* NiAs-type titanium arsenide, P = 2 GPa: r2SCAN meta-GGA resistivity times mean free path, ρλ (in the basal plane) 17.44 10⁻¹⁶ Ω m², resistivity times mean free path, ρλ (along c) 9.029 10⁻¹⁶ Ω m²
* W2RhCu in No. 139: r2SCAN meta-GGA resistivity times mean free path, ρλ (in the basal plane) 6.273 10⁻¹⁶ Ω m², resistivity times mean free path, ρλ (along c) 11.44 10⁻¹⁶ Ω m²
* NbPdS2 in No. 166: DFT (PBEsol) resistivity times mean free path, ρλ (in the basal plane) 17.72 10⁻¹⁶ Ω m², Poisson's ratio (Hill average) 0.318, longitudinal speed of sound in a polycrystal 5.490 km/s, transverse speed of sound in a polycrystal 2.836 km/s, elastic Debye temperature 366.7 K